Co2CrB4 (Immm) by DFT (PBE) → bulk modulus K 300 GPa
B2 Mo0.5W0.5 by DFT (PBEsol) → bulk modulus K 305 GPa
Sn2NiCoCu4 (C2/m), superlattice period 2 + 2 by SevenNet-0 (machine-learned potential) → bulk modulus K 131 GPa
CaGeN2 (R-3m) by BLYP (remark: doubtful: the cell is unstable against strain in DFT) → bulk modulus K 57 GPa
Au3Ag2Y4Lu (R-3m) by DFT (r2SCAN) → bulk modulus K 87 GPa
D022 Al3Nb by DFT (PBEsol) → bulk modulus K 134 GPa
CsNb3O2N4 (Immm) by r2SCAN+rVV10 → bulk modulus K 82 GPa
Ni3YB (Pm-3m) by DFT (r2SCAN) → bulk modulus K 161 GPa
Ru3Cu (P-6m2) by DFT (PBE) → bulk modulus K 248 GPa
ordered Hf0.4Zr0.6N (C2/m) by PET-OMat-S (machine-learned potential) → bulk modulus K 242 GPa
Ga2InP3 (P3m1), lattice fixed to that of InGa2As3 by DFT (PBEsol) → bulk modulus K 42 GPa
Al6CuNi3Co2 (Cm) by EAM (force field) → bulk modulus K 102 GPa
Y4P3S (Pm-3m) by DFT (PBEsol) → bulk modulus K 96 GPa
Ag9In2Bi (P2/m) by MACE-MPA-0 (machine-learned potential) (remark: doubtful) → bulk modulus K 67 GPa
TaSF2 (P4/mmm) by DFT (PBE) → bulk modulus K 107 GPa
LuAu2 (I4/mmm) by CHGNet 0.3.0 (machine-learned potential) → bulk modulus K 102 GPa
MoRuTi2 (P4/mmm) by DFT (PBEsol) → bulk modulus K 209 GPa
VSiO9P2 (P4/ncc) by r2SCAN+U → bulk modulus K 36 GPa
Li2MoO4 (Fd-3m) by DFT (PBEsol) → bulk modulus K 72 GPa
rocksalt NaBr (Fm-3m) by SevenNet-l3i5 (machine-learned potential) → bulk modulus K 19 GPa [lab value: bulk modulus 19.9 GPa (rocksalt, 293 K)]
NiTeO4 (P21/c) by DFT (r2SCAN) → bulk modulus K 167 GPa
SnPdAuIn (P3m1) by DFT (PBEsol) → bulk modulus K 106 GPa